DFT results

Mo₂STe₇V₂ (P3m1, trigonal), +1% [0001] uniaxial strain / PBEsol+DMFT / electronic heat capacity coefficient γ: 46.74 mJ/(mol K²)
AlMgNi₂ (P4/mmm, tetragonal) / PBEsol+DMFT / electronic heat capacity coefficient γ: 5.324 mJ/(mol K²)
Cd₂CuInS₄ (I4̄2m, tetragonal) / DFT-r2SCAN / vibrational entropy (50 K): 44.0 J/(mol K) / vibrational entropy (100 K): 107.2 J/(mol K) / vibrational entropy (200 K): 208.0 J/(mol K) / vibrational entropy (298 K): 278.4 J/(mol K) / vibrational entropy (600 K): 412.0 J/(mol K) / vibrational entropy (1000 K): 512.8 J/(mol K)
B₄Br₂₃Tb₁₆ (C2/m, monoclinic) / r2SCAN+rVV10 / energy above hull: 1 meV/atom / states at Fermi level: 0.12 per eV per atom / unenhanced Sommerfeld coefficient: 12.5 mJ/(mol K²) / density: 6.08 g/cm³ / net moment without 4f moments: 1 μB per formula unit
Co3PdNi (Cmcm) / PBEsol+DMFT / electronic heat capacity coefficient γ: 89.00 mJ/(mol K²)
AsCu₈ (I4/mmm, tetragonal) / DFT-r2SCAN / energy above hull: 28 meV/atom / cohesive energy: 3.75 eV/atom / states at Fermi level: 0.32 per eV per atom / unenhanced Sommerfeld coefficient: 6.66 mJ/(mol K²) / density: 8.98 g/cm³
LaNiCuAl2 (P4/nmm) / DFT-r2SCAN / energy above hull: 77 meV/atom / cohesive energy: 4.39 eV/atom / states at Fermi level: 0.84 per eV per atom / unenhanced Sommerfeld coefficient: 9.90 mJ/(mol K²) / density: 5.76 g/cm³
NbNi2As3 (P-6m2) / PET-MAD, harmonic, at constant volume, on a structure that the potential relaxed and DFT didn't / harmonic heat capacity at 298 K by a learned potential: 140.4 J/(mol K)
CaV2O4 (P21) / harmonic phonons (r2SCAN+U, with PBEsol+U's Born charges) / ratio of the lowest phonon gap's upper edge to its lower (1 if there is no gap) by r2SCAN+U: 1 / zero-point energy by r2SCAN+U: 67.3 meV per atom / vibrational entropy at 298 K by r2SCAN+U: 121.1 J/(mol K) / harmonic heat capacity at 298 K by r2SCAN+U: 133.7 J/(mol K)
BaSi2As2 (P42mc) / r2SCAN+rVV10 / vibrational entropy (50 K): 20.5 J/(mol K) / vibrational entropy (100 K): 58.0 J/(mol K) / vibrational entropy (200 K): 118.0 J/(mol K) / vibrational entropy (298 K): 161.0 J/(mol K) / vibrational entropy (600 K): 243.0 J/(mol K) / vibrational entropy (1000 K): 305.5 J/(mol K)
CoIn₃ (P4₂/mnm, tetragonal) / DFT-r2SCAN / isochoric heat capacity (50 K): 43.2 J/(mol K) / isochoric heat capacity (100 K): 74.8 J/(mol K) / isochoric heat capacity (200 K): 92.0 J/(mol K) / isochoric heat capacity (298 K): 96.0 J/(mol K) / isochoric heat capacity (600 K): 98.8 J/(mol K) / isochoric heat capacity (1000 K): 99.6 J/(mol K)
CuGa₄La₂Pd₃ (P4̄m2, tetragonal), -1.6% [100] uniaxial strain / PBEsol+DMFT / electronic heat capacity coefficient γ: 15.90 mJ/(mol K²)
ScIr5Al4 (P4/mmm) / DFT-r2SCAN / energy above hull: 12 meV/atom / cohesive energy: 6.45 eV/atom / states at Fermi level: 0.30 per eV per atom / unenhanced Sommerfeld coefficient: 7.1 mJ/(mol K²) / density: 13.14 g/cm³ / formation energy with spin-orbit coupling: -1.023 eV/atom
In₂La₅Sn (I4/mcm, tetragonal) / DFT-r2SCAN / energy above hull: 7 meV/atom / cohesive energy: 4.10 eV/atom / states at Fermi level: 0.77 per eV per atom / unenhanced Sommerfeld coefficient: 14.56 mJ/(mol K²) / density: 6.53 g/cm³ / formation energy with spin-orbit coupling: -0.642 eV/atom
δ′-dititanium nitride (Ti2N) / PBEsol+DMFT / electronic heat capacity coefficient γ: 3.669 mJ/(mol K²)
Ga₆LaY (P4/mmm, tetragonal) / DFT-r2SCAN / energy above hull: 143 meV/atom / cohesive energy: 3.63 eV/atom / states at Fermi level: 0.49 per eV per atom / unenhanced Sommerfeld coefficient: 9.12 mJ/(mol K²) / density: 6.51 g/cm³
EuO₈P₂Rh (C2/m, monoclinic) / DFT-r2SCAN / energy above hull: 13 meV/atom / cohesive energy: 5.43 eV/atom / states at Fermi level: 0.55 per eV per atom / unenhanced Sommerfeld coefficient: 15.5 mJ/(mol K²) / density: 5.04 g/cm³
Pt₈WZn₂ (C2/m, monoclinic) / DFT-r2SCAN / energy above hull: 53 meV/atom / cohesive energy: 5.46 eV/atom / states at Fermi level: 0.64 per eV per atom / unenhanced Sommerfeld coefficient: 16.5 mJ/(mol K²) / density: 18.92 g/cm³ / formation energy with spin-orbit coupling: -0.314 eV/atom
Ce₃N₆Ta₂ (I4/mmm, tetragonal) / DFT-r2SCAN / energy above hull: 0.0 meV/atom / cohesive energy: 6.77 eV/atom / states at Fermi level: 0.49 per eV per atom / unenhanced Sommerfeld coefficient: 12.9 mJ/(mol K²) / density: 8.93 g/cm³ / formation energy with spin-orbit coupling: -1.622 eV/atom
B₂NbTi (Amm2, orthorhombic) / PBEsol+DMFT at 600 K with a fixed double counting / magnetic ions' share of the states at the poorer edge of the gap by DMFT, taken as 0 if there is no gap or a wide band sets it: 0.00 % / electronic heat capacity coefficient by DMFT: 4.460 mJ/(mol K²)
Ir₂Zr₅ (C2/c, monoclinic) / DFT-r2SCAN / energy above hull: 82 meV/atom / cohesive energy: 6.67 eV/atom / states at Fermi level: 0.68 per eV per atom / unenhanced Sommerfeld coefficient: 11.20 mJ/(mol K²) / density: 9.22 g/cm³ / formation energy with spin-orbit coupling: -0.577 eV/atom
Pt₃Ru (Pmmm, orthorhombic) / PBEsol+DMFT / electronic heat capacity coefficient γ: 14.880 mJ/(mol K²)
CMgSc₃ (Pm3̄m, cubic) / DFT (LDA) / lowest optical phonon at the zone centre (negative if imaginary): 178.9 cm⁻¹ / mean linear thermal expansion coefficient at 300 K: 7.316 10⁻⁶/K / mean Grüneisen parameter at 300 K: 1.007 / heat capacity at constant pressure at 300 K: 114.70 J/(mol K) / entropy at 298.15 K: 129.35 J/(mol K)
CdCsLaSe₃ (Cmcm, orthorhombic) / r2SCAN, harmonic / ratio of the lowest phonon gap's upper edge to its lower (1 if there is no gap) by r2SCAN: 1 / zero-point energy by r2SCAN: 19.4 meV per atom / vibrational entropy at 298 K by r2SCAN: 276.6 J/(mol K)
Ti6PdCu (Pm-3) / PET-OMAD-S (machine-learned potential) / lowest optical phonon at the zone centre (negative if imaginary): 139.1 cm⁻¹ / mean linear thermal expansion coefficient at 300 K: 11.31 10⁻⁶/K / mean Grüneisen parameter at 300 K: 1.624 / heat capacity at constant pressure at 300 K: 191.28 J/(mol K) / entropy at 298.15 K: 255.20 J/(mol K)
angelellite (As₂Fe₄O₁₁) / r2SCAN+U / vibrational entropy (50 K): 14 J/(mol K) / vibrational entropy (100 K): 63 J/(mol K) / vibrational entropy (200 K): 189 J/(mol K) / vibrational entropy (298 K): 299 J/(mol K) / vibrational entropy (600 K): 547 J/(mol K) / vibrational entropy (1000 K): 751 J/(mol K)
Al₃CuV₁₂ (Pmmm, orthorhombic) / DFT-r2SCAN / energy above hull: 84 meV/atom / cohesive energy: 4.55 eV/atom / states at Fermi level: 1.14 per eV per atom / unenhanced Sommerfeld coefficient: 42.9 mJ/(mol K²) / density: 5.75 g/cm³
AuSn₂ co-doped with Ni (4 of 8 Au sites) and Pb (8 of 16 Sn sites) / DFT-r2SCAN (remark: it fails the test of stability) / volume change on forming from the elements: -1.69 % / heat of formation: -0.0778 eV/atom / energy above competing phases: 0.078 eV/atom
Ruddlesden-Popper Al₂La₂O₇Sr (I4/mmm, tetragonal) / r2SCAN, harmonic / ratio of the lowest phonon gap's upper edge to its lower (1 if there is no gap) by r2SCAN: 1.02 / zero-point energy by r2SCAN: 64.5 meV per atom / vibrational entropy at 298 K by r2SCAN: 235 J/(mol K)
Ni₇Y₃Zn₂ (R3̄m, rhombohedral) / DFT-r2SCAN / energy above hull: 6 meV/atom / cohesive energy: 4.39 eV/atom / states at Fermi level: 0.49 per eV per atom / unenhanced Sommerfeld coefficient: 13.9 mJ/(mol K²) / density: 7.62 g/cm³
Ga₃ZnZr₄ (Pmm2, orthorhombic) / DFT-r2SCAN / energy above hull: 28 meV/atom / cohesive energy: 4.69 eV/atom / states at Fermi level: 0.64 per eV per atom / unenhanced Sommerfeld coefficient: 12.08 mJ/(mol K²) / density: 6.91 g/cm³
Ni₆Si₄Zr (P6̄m2, hexagonal) / PBEsol+DMFT / electronic heat capacity coefficient γ: 23.96 mJ/(mol K²)